DFT results

r2SCAN predicts that ZnGaON [Pmc21] has a cell volume of 93.52 Å³ and a number of atoms in the cell of 8.

r2SCAN gives CsRbAg6Te4 [C2/m] a cell volume of 911.0 Å³ and a number of atoms in the cell of 24.

TM gives MoZn4 [Im-3m] a cell volume of 200.6 Å³ and a number of atoms in the cell of 10.

r2SCAN+U+rVV10 predicts that CuNbO3 [C2/m] has a cell volume of 538.0 Å³, a number of formula units Z of 8 and a volume per atom of 13.45 Å³.